Calculated properties

With r2SCAN+rVV10 with HSE06 band edges, we obtain for O incorporated on the S sublattice (O_S) in dirubidium disulfide in P-62m, hexagonal (site 2e at 0 0 0.32, in the growth that favours it most) a formation energy with the Fermi level at midgap of 1.55 eV. With BEEF-vdW, we obtain for TaMo4Ni in P3m1 a density of electronic states g(E) within roughly 0.2 eV on either side of the Fermi level of 1.124 states/eV per atom. Calculations on Ni2ZnSi2 in P-3m1, trigonal with r2SCAN meta-GGA yield a distance between the nearest nickel and silicon atoms of 2.24 angstrom and a distance between the nearest nickel and zinc atoms of 2.41 angstrom. With r2SCAN+rVV10, we obtain for BaCuTeF in P2_1/m, monoclinic an enthalpy of formation of -2.16 eV per atom. Calculations on FrInP2S7 in C2, monoclinic with r2SCAN+rVV10 yield an effective electron mass in the b direction of 1.2 m_0, a m_e* at 11° from a of 1.7 m_0 and an electron effective mass along a direction 11° from the reciprocal axis c* of 3.3 m_0. Calculations on the Bi2In4S9(001)/Ga2AsP(100) [zincblende (110)] interface with r2SCAN+rVV10 yield a W_sep of 1.04 J/m^2, a d_min (film–substrate) of 2.30 angstrom and an interface dipole of 0.05 eV. With r2SCAN with HSE06 band edges, we obtain for a U-on-Pb antisite defect (U_Pb) in lead uranate in Pbcm, orthorhombic (remark: further charges may be stable) a no. of unpaired electrons for defect charge +4 of 0.00, a no. of unpaired electrons for defect charge +3 of 1, a no. of unpaired electrons for defect charge +2 of 2, a no. of unpaired electrons for defect charge +1 of 3, a no. of unpaired electrons for defect charge -1 of 5 and a no. of unpaired electrons for defect charge -2 of 6. With DFT (PBEsol), we obtain for ordered MgSe0.25Te0.75 in I-42m, tetragonal a cell volume per atom of 31.4 Å³/atom. Calculations on MgRh2Si in P4/mmm, tetragonal with r2SCAN meta-GGA yield a N(E_F) of 0.38 per eV per atom. Calculations on MgCoMn3O8 in R-3m, rhombohedral with r2SCAN+U yield a total magnetic moment per atom of 0.46 μ_B/atom. With HSE06 hybrid DFT, we obtain for ZnInAl3As4Se in R3m, rhombohedral a calculated bandgap energy of 1.85 eV. Calculations on Bi2NiInO6 in Pc, monoclinic with r2SCAN+U yield a bismuth phonon band centre of 107 cm⁻¹, a nickel phonon band centre of 211 cm⁻¹, an indium phonon band centre of 170 cm⁻¹ and an oxygen phonon band centre of 359 cm⁻¹.